strontium silver iron chloride (SrAgFe2Cl8) (space group No. 12) | r2SCAN+U+rVV10 | energy separation to the next valence band of the same spin: 0.32 eV
rubidium sodium cobalt chloride (RbNaCo2Cl8) (space group No. 1) | r2SCAN+U+rVV10 | energy separation to the next valence band of the same spin: 0.00 eV
Ba2AlOsO6 (space group Fm-3m) | DFT-r2SCAN | energy separation to the next valence band of the same spin: 0.39 eV
TlRuF6 (space group R-3m) | DFT-r2SCAN | energy separation to the next valence band of the same spin: 0.47 eV